Crystal	Space group	Theory	Remark	Result
TaV2Fe3	P4/mmm	r2SCAN	-	cell volume V 79.20 Å³; number of atoms in the cell 6; volume per atom 13.20 Å³
L12 FePd3	-	vdW-DF-cx	-	unit cell volume 56.31 Å³; number of atoms in the cell 4
Y2GaSi	Pm	PBEsol	doubtful: it relaxed to a cell whose proportions differ from the given one's by over 8%	unit cell volume 88.43 Å³; number of atoms in the cell 4; volume per atom 22.11 Å³
CoFe	R-3m	PW91	-	volume of the unit cell (hexagonal axes) 68.67 Å³; number of formula units Z 3
Cs2SiH6	Fm-3m	MACE-MPA-0 (machine-learned potential)	-	volume of the unit cell (Z = 4) 638.1 Å³
TiNi2	Fd-3m	PBEsol	-	unit cell volume (24 atoms) 289.9 Å³; volume per atom 12.08 Å³
Nb3Ir	Pm-3n	optB86b-vdW	-	unit cell volume (Z = 2) 135.6 Å³
SrPb2Cl6	Pnnm	r2SCAN	-	volume of the unit cell (Z = 2) 607.1 Å³; volume per atom 33.73 Å³
Nb2VIr	Ama2	r2SCAN	-	unit-cell volume 254.8 Å³; number of atoms in the cell 16
NiTa2O6	P42/mnm	revPBE	-	conventional cell volume (Z = 2) 212.2 Å³
CoSi2 (cobalt disilicide)	P6/mmm	PBEsol	-	unit cell volume (Z = 1) 36.61 Å³
K2Ni2Si2O7	C2/m	r2SCAN+U	-	unit cell volume (Z = 2) 358.0 Å³